DFT results

Compound; Space group; System; Functional; Remark; Result; lab value
rhombohedral PtNi3; R-3m; under +3% shear between [1-100] and [0001]; PBEsol; -; magnetic moment per atom 0.58 μB/atom; unstrained Ni0.75Pt0.25 (alloy): saturation moment per atom = 0.44 μB
orthorhombic Cs2RbMgCl5; Immm; -; r²SCAN+rVV10; -; "electron effective mass along [100] 0.45 m₀; electron effective mass me* along the b direction 0.48 m₀; electron effective mass me* along the c direction 0.52 m₀"; -
tetragonal Gd2Hf2O5S2; I4/mmm; -; r2SCAN; -; "ΔE_hull 8 meV atom⁻¹; E_coh per atom 7.10 eV/atom; theoretical density 7.37 g/cc; E_form (SOC) -3.377 eV/atom"; -
rhombohedral TlBe2(BO3)F2; R32; -; r2SCAN; -; "one-dimensional r.m.s. amplitude of vibration of thallium atoms at 0 K 0.046 Å; one-dimensional r.m.s. amplitude of vibration of beryllium atoms at 0 K 0.061 Å; one-dimensional r.m.s. amplitude of vibration of boron atoms at 0 K 0.054 Å; one-dimensional r.m.s. amplitude of vibration of oxygen atoms at 0 K 0.059 Å; one-dimensional r.m.s. amplitude of vibration of fluorine atoms at 0 K 0.075 Å"; -
rock-salt thorium monocarbide; Fm-3m; -; PBEsol with spin–orbit coupling; -; room-temperature resistivity 65.0 μΩ cm; resistivity = 25 μΩ cm (rock salt)
orthorhombic NbVO5; Pnma; -; r²SCAN shifted to the HSE06 gap; -; "RI at 589 nm (along a) 2.23; b-axis refractive index at 589 nm 2.24; refractive index nc at 589 nm 2.22"; -
monoclinic TiMoReS6; Cm; pressure: 4.5 GPa; HSE06+D3(BJ); -; calculated bandgap energy 0.00 eV; -
tetragonal FeCoGa2; I4/mmm; -; r2SCAN; -; "plasma energy 2.96 eV; root-mean-square Fermi velocity 3.67 ×10⁵ m/s; bulk resistivity × electron mean free path 22.4 ×10⁻¹⁶ Ω m²; lowest plasma frequency ωp 2.90 eV; largest intraband plasma frequency 2.99 eV; ρλ product along the best axis 20.4 ×10⁻¹⁶ Ω m²"; -
ZnNiGe2O6; P21/c; -; r²SCAN+U shifted to the HSE06 gap; -; "energy at which direct absorption first reaches 1 per micrometre 4.54 eV; calculated offset of the absorption onset above the band gap 0.77 eV; energy at which direct absorption first reaches 10 per micrometre 5.37 eV; α_dir(589 nm) 0.00 per μm; limiting efficiency of a 0.5-micrometre-thick solar cell based on the direct absorption spectrum 0.0 %"; -
Zn2CuAl; Cmmm; -; LDA (VWN); -; "near-Fermi-level density of states (DOS, window half-width ≈ 0.2 eV) 0.298 states/eV per atom; Fermi-surface average of vF 10.29 10⁵ m/s"; -
orthorhombic Zr3RhGa3; Cmcm; -; r2SCAN; -; DOS(EF) 0.77 per eV per atom; -
orthorhombic Rh2Se3; Pbcn; CB electrons; r²SCAN with spin–orbit coupling; The undoped crystal's own electrons and holes change the coefficient by 10 μV/K or more up to 10²⁰ per cm³ at 300 K, up to 10²¹ at 600 K and up to 10²¹ at 900 K, and the second set's often at heavier doping and lower temperature too. Those values hang on the overlap, and on giving electrons and holes the same relaxation time. r2SCAN can close a real gap. HSE06 gives these bands a gap of 0.20 eV; "Seebeck coefficient at 900 K and a carrier concentration of 1e+18 cm⁻³ -4 μV/K; Seebeck coefficient at 900 K and a carrier concentration of 1e+19 cm⁻³ -6 μV/K; Seebeck coefficient at 900 K and a carrier concentration of 1e+20 cm⁻³ -23 μV/K; Seebeck coefficient at 900 K and a carrier concentration of 1e+21 cm⁻³ -112 μV/K"; -
tetragonal Co3RuAl2; P4mm; -; PBEsol+DMFT; -; "maximum dynamically screened moment of a d shell in the paramagnetic state 0.814 μ_B; largest instantaneous d-shell magnetic moment 1.535 μ_B; m*/m_band 2.295"; -
tetragonal VNi5Ga4; P4/mmm; -; r2SCAN; -; "σ_abs/V for a small spherical nanoparticle in water at λ = 400–700 nm 18 μm²/μm³; σ_abs/V for a small spherical nanoparticle in water at λ = 700–1350 nm 7.2 μm²/μm³"; -
triclinic Ag4InF7; P-1; -; r2SCAN; -; "electron polaron coupling constant α 4.41; electron-polaron binding energy Eb 115 meV; electron-polaron mass m_pol 1.8 m₀; hole Fröhlich coupling constant 15.3; average LO phonon energy 25 meV"; -
orthorhombic TmRh2Si; Cmcm; -; r2SCAN; 4f moments left out; magnetic moment per atom 0.00 μB/atom; -